r²SCAN+rVV10 gives Rb2Ac2HfS6 [C2/m, no. 12] a nearest neighbours (Hf–S) of 2.57 Å, a nearest neighbours (Ac–S) of 2.96 Å and a nearest neighbours (Rb–S) of 3.31 Å.
r²SCAN+rVV10 predicts that HgSbAs [P3m1] has a nearest neighbours (Sb–As) of 2.75 Å and a nearest neighbours (Hg–As) of 3.02 Å.
r²SCAN+U gives CaNiCoO(PO4)2 [Pm, no. 6] a nearest neighbours (P–O) of 1.50 Å, a nearest neighbours (Co–O) of 1.67 Å, a nearest neighbours (Ni–O) of 2.00 Å and a nearest neighbours (Ca–O) of 2.28 Å.
DFT (r2SCAN) gives Cu2GeTeSe2 [Imm2, no. 44] a nearest neighbours (Ge–Se) of 2.39 Å, a nearest neighbours (Cu–Se) of 2.41 Å and a nearest neighbours (Cu–Te) of 2.58 Å.
DFT (r2SCAN) predicts that Zn12In [I4/mmm] has a nearest neighbours (Zn–Zn) of 2.56 Å and a nearest neighbours (Zn–In) of 3.02 Å.
DFT (r2SCAN) gives Sc2Fe [P-1, no. 2] a nearest neighbours (Fe–Fe) of 2.39 Å and a nearest neighbours (Sc–Fe) of 2.73 Å.
DFT (r2SCAN) gives potassium germanide (KGe) [I41/acd, no. 142] a nearest neighbours (Ge–Ge) of 2.56 Å and a nearest neighbours (K–Ge) of 3.50 Å.
r²SCAN+U gives BaVF4 [Cmcm] a nearest neighbours (V–F) of 2.03 Å and a nearest neighbours (Ba–F) of 2.64 Å.
DFT (r2SCAN) gives Ca2BiTaO6 [R-3, no. 148] a nearest neighbours (Ta–O) of 2.00 Å, a nearest neighbours (Ca–O) of 2.30 Å and a nearest neighbours (Bi–O) of 2.36 Å.
DFT (r2SCAN) predicts that Ca2LaSnN [P4/mmm, no. 123] has a nearest neighbours (Ca–N) of 2.46 Å, a nearest neighbours (La–N) of 2.53 Å and a nearest neighbours (La–Sn) of 3.48 Å.
DFT (r2SCAN) predicts that Na2LaSbS4 [Imma] has a nearest neighbours (Sb–S) of 2.78 Å, a nearest neighbours (La–S) of 2.88 Å and a nearest neighbours (Na–S) of 2.91 Å.
DFT (r2SCAN) predicts that PuBrF [P4/nmm, no. 129] has a nearest neighbours (Pu–F) of 2.56 Å and a nearest neighbours (Pu–Br) of 3.15 Å.